DFT results

compound  symmetry  functional  result
Hf2MnCo3  R-3m  r²SCAN  D(EF) with spin-orbit interaction 0.59 per eV per atom; cohesive energy with SOC 5.16 eV atom⁻¹
Ga2Au5La  Immm  r²SCAN  D(EF) with spin-orbit interaction 0.35 per eV per atom
AlIr2NbLa  I-4m2  r²SCAN  D(EF) with spin-orbit interaction 1.09 per eV per atom; cohesive energy with SOC 6.13 eV atom⁻¹
Na6SbF12  R-3  r²SCAN  D(EF) with spin-orbit interaction 0.74 per eV per atom
Au8AgMn2  C2/m  r²SCAN  D(EF) with spin-orbit interaction 0.32 per eV per atom
VYbO3  P-1  r2SCAN+U  D(EF) with spin-orbit interaction 0.67 per eV per atom
epsilon-SnAg3  Pmmn  r²SCAN  D(EF) with spin-orbit interaction 0.26 per eV per atom
Fe4WZr  F-43m  r²SCAN  D(EF) with spin-orbit interaction 0.89 per eV per atom; cohesive energy with SOC 5.21 eV atom⁻¹
ScHf2Rh  Immm  r²SCAN  D(EF) with spin-orbit interaction 0.63 per eV per atom; cohesive energy with SOC 5.80 eV atom⁻¹
NiY2Sb4  P-4m2  r2SCAN+rVV10  D(EF) with spin-orbit interaction 0.41 per eV per atom
Sc6MgIr5  Immm  r²SCAN  D(EF) with spin-orbit interaction 0.31 per eV per atom; cohesive energy with SOC 5.76 eV atom⁻¹
InPtPd2Ba8  P2/m  r²SCAN  D(EF) with spin-orbit interaction 0.59 per eV per atom
Pt6CuGa  P4/mmm  r²SCAN  D(EF) with spin-orbit interaction 0.94 per eV per atom
MnNi5Pt2  Pbam  r²SCAN  D(EF) with spin-orbit interaction 0.74 per eV per atom; cohesive energy with SOC 4.75 eV atom⁻¹
AlHfSc2N  P4/mmm  r²SCAN  D(EF) with spin-orbit interaction 0.50 per eV per atom; cohesive energy with SOC 5.57 eV atom⁻¹
SnAu8Ca3  R3m  r²SCAN  D(EF) with spin-orbit interaction 0.27 per eV per atom